DFT results

With PBE, we obtain for Cr₂₁Ga₂C₆ (space group Fm3̄m, no. 225) (remark: another spin order may be lower) a magnetic moment of 1.07 μB/formula unit. Calculations on BaAg2SnS4 (space group I222) with r2SCANh yield a net moment per formula unit of 0.00 μB. With r²SCAN, we obtain for K₃Pb₂F₁₁ (space group I4/m, no. 87) a magnetic moment of 0.00 μB per formula unit. Calculations on Ag2AuSc2GaO6 (space group P-3m1) with r²SCAN yield a net magnetic moment of 0.00 μB/formula unit. With HSE06, we obtain for Mg₄Zn₅V₆O₂₄ (space group I4̄, no. 82) a total magnetic moment of 0.00 μB/formula unit. Calculations on rutile-type nickel difluoride with PBEsol+SOC (remark: not the ground state) yield a net magnetic moment of 2.00 μB/formula unit. With r²SCAN, we obtain for CaIrO₃ (calcium iridate) (space group P2₁/c, no. 14) a total spin moment of 0.00 μB per formula unit. With r2SCAN+rVV10, we obtain for Sc₂MgGeP₄ (space group P2/m, no. 10) a magnetic moment per formula unit of 0.00 μB. Calculations on BaLaInO₄ (barium lanthanum indate) (space group Pca2₁, no. 29) with r²SCAN yield a total magnetization per formula unit of 0.00 μB. With r2SCAN+U+rVV10, we obtain for Na2InVCl6 (space group P1) a total magnetic moment of 2.0 μB/formula unit. With r2SCAN+rVV10, we obtain for Au₅SbS₄ (space group Cmc2₁, no. 36) a net moment of 0.00 μB/formula unit. With r²SCAN, we obtain for Ca₂CoRu₃B₄ (space group C2, no. 5) a magnetic moment of 0.00 μB per formula unit. Calculations on Heusler TiCo2Sn (space group Fm-3m) with MS1 yield a net magnetic moment of 2.0 μB per formula unit. Calculations on L12 FePt₃ with r²SCAN (remark: not the ground state) yield a magnetic moment of 4.71 μB/formula unit. With r²SCAN, we obtain for Ti₂Mo (space group I4/mmm, no. 139) (remark: the magnetic order is undecided) a total magnetic moment of 0.9 μB per formula unit. With r²SCAN, we obtain for TiTa2C2 (space group C2/c) a total magnetic moment of 0.00 μB per formula unit. With r2SCAN+rVV10, we obtain for YCuTe2 (space group P3m1) a magnetic moment per formula unit of 0.00 μB. With r²SCAN, we obtain for ThCr2Si2-type SrCo₂P₂ a magnetic moment of 1.11 μB/formula unit. With r2SCAN+rVV10, we obtain for Rb₂PbPuTe₄ (space group P2/m, no. 10) a total magnetic moment of 0.00 μB/formula unit. With r2SCAN+rVV10, we obtain for BaCu₆SiP (space group P4mm, no. 99) a magnetic moment per formula unit of 0.00 μB. With r2SCAN+U+rVV10, we obtain for Mn(NH₃)₂Cl₂ (space group C2/m, no. 12) a net magnetic moment of 0.00 μB/formula unit. Calculations on LaVSb₃ (space group Pbcm, no. 57) with r²SCAN yield a magnetic moment per formula unit of 0.00 μB. Calculations on BeThB₂O₆ (space group P2₁, no. 4) with r²SCAN yield a magnetic moment of 0.00 μB/formula unit. Calculations on Sr₂CoPd₃Ga₄ (space group P4̄m2, no. 115) with LDA yield a net moment per formula unit of 0.00 μB. With r²SCAN, we obtain for MnZr₃(P₂O₇)₄ (space group P1, no. 1) (remark: the magnetic order is undecided) a magnetic moment per formula unit of 3.00 μB. Calculations on LaAg₂Si₂ (space group I4/mmm, no. 139) with r²SCAN yield a magnetic moment of 0.00 μB/formula unit. With HSE06, we obtain for AlB2-type manganese diboride (remark: not the ground state) a total magnetic moment per formula unit of 3.33 μB. With r2SCAN+rVV10, we obtain for RbEuO₂ (space group R3̄m, no. 166) (remark: the magnetic order is undecided) a magnetic moment of 6.0 μB/formula unit. Calculations on Ta4Ru5Ga (space group P4/mmm) with r²SCAN yield a total magnetic moment of 0.69 μB per formula unit. Calculations on Y₆ZnIn (space group I4/mmm, no. 139) with r²SCAN yield a total magnetization per formula unit of 0.00 μB. With r²SCAN, we obtain for In₃TaO₇ (space group P1̄, no. 2) a net magnetic moment of 0.00 μB per formula unit. With r2SCAN+rVV10, we obtain for Sr₄Hf₃TiO₁₂ (space group Im3̄m, no. 229) a total magnetization per formula unit of 0.00 μB.